DFT results

With r2SCAN, we obtain for Y2Ag4Al3 (Fmmm) a states at the Fermi level per eV per atom of its element (Y 4d) of 0.62, a states at the Fermi level per eV per atom of its element (Ag 4d) of 0.047 and a states at the Fermi level per eV per atom of its element (Al 3p) of 0.27.
With r2SCAN, we obtain for hexagonal Y2Ni7 (P63/mmc, hexagonal) a states at the Fermi level per eV per atom of its element (Y 4d) of 0.38 and a states at the Fermi level per eV per atom of its element (Ni 3d) of 0.79.
With r2SCAN, we obtain for cubic NdTl (Pm-3m, cubic) a states at the Fermi level per eV per atom of its element (Nd 5d) of 0.94, a states at the Fermi level per eV per atom of its element (Tl 6s) of 0.031 and a states at the Fermi level per eV per atom of its element (Tl 6p) of 0.21.
Calculations on monoclinic Cu5Zn2 (C2/c, monoclinic) with r2SCAN yield a states at the Fermi level per eV per atom of its element (Cu 3d) of 0.075 and a states at the Fermi level per eV per atom of its element (Zn 3d) of 0.007.
With r2SCAN, we obtain for orthorhombic TiInBi (Fddd, orthorhombic) a states at the Fermi level per eV per atom of its element (Ti 3d) of 1.26, a states at the Fermi level per eV per atom of its element (In 5s) of 0.038, a states at the Fermi level per eV per atom of its element (In 5p) of 0.25, a states at the Fermi level per eV per atom of its element (Bi 6s) of 0.024 and a states at the Fermi level per eV per atom of its element (Bi 6p) of 0.35.
With r2SCAN, we obtain for Ti6AlAs2 (P-62m) a states at the Fermi level per eV per atom of its element (Ti 3d) of 0.49, a states at the Fermi level per eV per atom of its element (Al 3p) of 0.073, a states at the Fermi level per eV per atom of its element (As 4s) of 0.002 and a states at the Fermi level per eV per atom of its element (As 4p) of 0.055.
With r2SCAN, we obtain for tetragonal NbFeRuZn (I-4m2, tetragonal) a states at the Fermi level per eV per atom of its element (Nb 4d) of 0.28, a states at the Fermi level per eV per atom of its element (Fe 3d) of 1.37, a states at the Fermi level per eV per atom of its element (Ru 4d) of 0.56 and a states at the Fermi level per eV per atom of its element (Zn 3d) of 0.020.
With r2SCAN, we obtain for Mg4Rh2GaSi (P-6m2) a states at the Fermi level per eV per atom of its element (Rh 4d) of 0.42, a states at the Fermi level per eV per atom of its element (Ga 4s) of 0.071, a states at the Fermi level per eV per atom of its element (Ga 4p) of 0.79 and a states at the Fermi level per eV per atom of its element (Si 3p) of 0.58.
Calculations on tetragonal TiW2Ru5B2 (P4/mbm, tetragonal) with r2SCAN yield a states at the Fermi level per eV per atom of its element (Ti 3d) of 0.11, a states at the Fermi level per eV per atom of its element (W 5d) of 0.90, a states at the Fermi level per eV per atom of its element (Ru 4d) of 0.26 and a states at the Fermi level per eV per atom of its element (B 2p) of 0.019.
Calculations on Ca2NiPd4Ge3 (P-4m2) with r2SCAN yield a states at the Fermi level per eV per atom of its element (Ca 3d) of 0.34, a states at the Fermi level per eV per atom of its element (Ni 3d) of 1.33, a states at the Fermi level per eV per atom of its element (Pd 4d) of 0.39, a states at the Fermi level per eV per atom of its element (Ge 4s) of 0.056 and a states at the Fermi level per eV per atom of its element (Ge 4p) of 0.64.
With r2SCAN, we obtain for tetragonal Mn3NiAl4 (P4/mmm, tetragonal) a states at the Fermi level per eV per atom of its element (Mn 3d) of 0.54, a states at the Fermi level per eV per atom of its element (Ni 3d) of 0.43 and a states at the Fermi level per eV per atom of its element (Al 3p) of 0.21.
With r2SCAN, we obtain for tetragonal Y2Zn2Sn (P4/mbm, tetragonal) a states at the Fermi level per eV per atom of its element (Y 4d) of 0.51, a states at the Fermi level per eV per atom of its element (Zn 3d) of 0.009, a states at the Fermi level per eV per atom of its element (Sn 5s) of 0.018 and a states at the Fermi level per eV per atom of its element (Sn 5p) of 0.15.
With r2SCAN, we obtain for BaCa2Zn2 (P21/m) a states at the Fermi level per eV per atom of its element (Ba 5d) of 1.14, a states at the Fermi level per eV per atom of its element (Ca 3d) of 0.70 and a states at the Fermi level per eV per atom of its element (Zn 3d) of 0.005.
With r2SCAN+rVV10, we obtain for monoclinic Sc2HI3 (C2/m, monoclinic) a states at the Fermi level per eV per atom of its element (Sc 3d) of 0.56, a states at the Fermi level per eV per atom of its element (H 1s) of 0.00 and a states at the Fermi level per eV per atom of its element (I 5p) of 0.025.
Calculations on orthorhombic Zr6Sb2As (Amm2, orthorhombic) with r2SCAN yield a states at the Fermi level per eV per atom of its element (Zr 4d) of 1.20, a states at the Fermi level per eV per atom of its element (Sb 5s) of 0.011, a states at the Fermi level per eV per atom of its element (Sb 5p) of 0.12, a states at the Fermi level per eV per atom of its element (As 4s) of 0.010 and a states at the Fermi level per eV per atom of its element (As 4p) of 0.14.
With r2SCAN, we obtain for tetragonal Pd2RhSn (I-4m2, tetragonal) a states at the Fermi level per eV per atom of its element (Pd 4d) of 0.27, a states at the Fermi level per eV per atom of its element (Rh 4d) of 0.59, a states at the Fermi level per eV per atom of its element (Sn 5s) of 0.023 and a states at the Fermi level per eV per atom of its element (Sn 5p) of 0.26.
Calculations on cubic DyRu2Zn20 (Fd-3m, cubic) with r2SCAN yield a states at the Fermi level per eV per atom of its element (Dy 5d) of 0.69, a states at the Fermi level per eV per atom of its element (Ru 4d) of 0.61 and a states at the Fermi level per eV per atom of its element (Zn 3d) of 0.008.
With r2SCAN, we obtain for rhombohedral Sc4Rh2Ir (R-3m, rhombohedral) a states at the Fermi level per eV per atom of its element (Sc 3d) of 0.72, a states at the Fermi level per eV per atom of its element (Rh 4d) of 0.14 and a states at the Fermi level per eV per atom of its element (Ir 5d) of 0.099.
With r2SCAN, we obtain for orthorhombic Ag2BrF2 (Immm, orthorhombic) a states at the Fermi level per eV per atom of its element (Ag 4d) of 0.61, a states at the Fermi level per eV per atom of its element (Br 4p) of 0.71 and a states at the Fermi level per eV per atom of its element (F 2p) of 0.22.
With r2SCAN, we obtain for orthorhombic Y4GeCBi (Cmcm, orthorhombic) a states at the Fermi level per eV per atom of its element (Y 4d) of 0.86, a states at the Fermi level per eV per atom of its element (Ge 4s) of 0.010, a states at the Fermi level per eV per atom of its element (Ge 4p) of 0.10, a states at the Fermi level per eV per atom of its element (C 2p) of 0.071, a states at the Fermi level per eV per atom of its element (Bi 6s) of 0.010 and a states at the Fermi level per eV per atom of its element (Bi 6p) of 0.049.
With r2SCAN, we obtain for orthorhombic Sr8MgIn2 (Immm, orthorhombic) a states at the Fermi level per eV per atom of its element (Sr 4d) of 0.46, a states at the Fermi level per eV per atom of its element (In 5s) of 0.012 and a states at the Fermi level per eV per atom of its element (In 5p) of 0.31.
Calculations on orthorhombic SrInAl (Pnma, orthorhombic) with r2SCAN yield a states at the Fermi level per eV per atom of its element (Sr 4d) of 0.20, a states at the Fermi level per eV per atom of its element (In 5s) of 0.034, a states at the Fermi level per eV per atom of its element (In 5p) of 0.15 and a states at the Fermi level per eV per atom of its element (Al 3p) of 0.16.
With r2SCAN, we obtain for tetragonal FePt9Al2 (P4/mmm, tetragonal) a states at the Fermi level per eV per atom of its element (Fe 3d) of 0.26, a states at the Fermi level per eV per atom of its element (Pt 5d) of 0.77 and a states at the Fermi level per eV per atom of its element (Al 3p) of 0.094.
Calculations on hexagonal HfZrSi (P-62m, hexagonal) with r2SCAN yield a states at the Fermi level per eV per atom of its element (Hf 5d) of 0.49, a states at the Fermi level per eV per atom of its element (Zr 4d) of 0.58 and a states at the Fermi level per eV per atom of its element (Si 3p) of 0.090.